Within r2SCAN+rVV10 with HSE06 band edges, a film of rhombohedral Ba$_{2}$BiSbO$_{6}$ (11-20) on tetragonal CuInSe$_{2}$ (110) is found to have a valence offset (film less substrate) of -1.10 eV and a conduction offset (film less substrate) of 0.864 eV.
Within r²SCAN, AlAs$_{4}$Ca$_{3}$La (P2$_{1}$/c) is found to have a magnetic moment of 0.0 μB per atom.
Mg(VO)2(PO4)2 (P21/c) was studied in r2SCAN+U, where its quadrupole coupling size (V) equals 8.75 MHz, its highest NQR line (V) equals 1.86 MHz, its field gradient Vzz (P) equals -1.24 ×10²¹ V/m² and its field gradient's asymmetry (P) equals 0.69.
Within r²SCAN, AgCl$_{3}$Li$_{2}$ (Immm) is found to have a hole mass (harmonic mean over directions) of 1.414 m_e.